Computed values

r2SCAN predicts that C2Cr2PTa [No. 194] has a net magnetic moment of 4.15 μB/formula unit. r2SCAN predicts that FeLa2Mg4Pt [No. 38] has a total magnetic moment of 2.12 μB per formula unit. r2SCAN gives GaRbS2 [No. 15] a total spin moment per formula unit of 0.00 μB. PBEsol gives F6FeGaRb [No. 149] (remark: another spin order may be lower) a magnetic moment of 4.00 μB per formula unit. r²SCAN+rVV10 predicts that Cs3Ce3PaSe8 [R-3m] has a total spin moment of 2.00 μB per formula unit. PBE+U predicts that CoO4Tl2 [No. 63] (remark: another spin order may be lower) has a total spin moment of 3.02 μB/formula unit. r²SCAN+rVV10 gives NiRh2Sb3 [P21/m] a magnetic moment of 0.00 μB per formula unit. r2SCAN predicts that H3HfMn [No. 63] has a total spin moment of 0.00 μB per formula unit. PBE predicts that BiVO4 [Cmcm] has a magnetic moment per formula unit of 0.00 μB. r²SCANh gives In4S5Se [No. 59] a net moment of 0.00 μB per formula unit. r2SCAN gives AuCu3-type Pt3Tm (remark: 4f moments left out) a magnetic moment per formula unit of 0.00 μB. r2SCAN predicts that MnO6ScTi2 [No. 146] (remark: the magnetic order is undecided) has a net moment per formula unit of 0.00 μB. r2SCAN predicts that CaCu2P2 [No. 139] has a total spin moment per formula unit of 0.00 μB. r²SCAN+rVV10 predicts that BaHfN3PaSi [No. 63] has a magnetic moment of 0.00 μB/formula unit. r2SCAN predicts that LiO4Ti2 [No. 44] has a magnetic moment per formula unit of 0.00 μB. r²SCAN+U gives Fe3O12P3Sr [No. 74] a net moment of 0.00 μB/formula unit.